Computed values

Formula	Space group	Case	Functional	Remark	net spin magnetic moment per cell [μB]	Largest single-site spin moment (m_max) [μB]
SiSe2	P21/c	Cr substituting for Si (site 1 of 2), 1 in 8	LDA	-	2	1.925
Ba3Sc4O9 (barium scandium oxide)	No. 166	Ti-for-Sc substitution (site 2 of 2), 1 in 12	HLE16	-	1	0.954
V2MnBr6 (vanadium manganese bromide)	No. 12	neutral Mn-on-vanadium antisite defect, 27-atom cell	r2SCAN+rVV10	not the ground state	35	4.618
SnCdP2 chalcopyrite	-	Re-for-Sn substitution, 1 in 10	r2SCAN	-	1	0.445